First-principles data

## PbSiO4 (No. 109)
SCAN results
remark: doubtful: it includes the strain energy of another functional's geometry
alloy formation enthalpy from the P42/mnm parent compounds PbO2 and SiO2: 202.6 meV per atom